crystal; symmetry; theory; result
zinc silicon nitride; No. 160; PBE+D3(BJ); "conventional cell volume (hexagonal axes) 126.2 Å³; number of formula units Z 3"
ScAl(OH)6; No. 148; PBE0; conventional cell volume (hexagonal axes, 168 atoms) 1304 Å³
SnGeHfZrO6; No. 160; MACE-MPA-0 (machine-learned potential); "conventional cell volume (hexagonal axes) 450.4 Å³; number of atoms in the cell 30"
TaTiW2; No. 10; GGA-PBEsol; "conventional cell volume (4 atoms) 64.38 Å³; volume per atom 16.10 Å³"
ZrNiAl; No. 189; PET-OMat-S (machine-learned potential); "conventional cell volume 144.1 Å³; number of formula units Z 3"
Hg4S2SeTe; No. 121; PET-MAD-S 1.6 (machine-learned potential); conventional cell volume (16 atoms) 467.8 Å³
Sr2CaIn4O9; No. 155; N12; "conventional cell volume (hexagonal axes) 683.7 Å³; number of atoms in the cell 48"
CuTl3Sb2Te2; No. 115; HSE; conventional cell volume (Z = 1) 274.6 Å³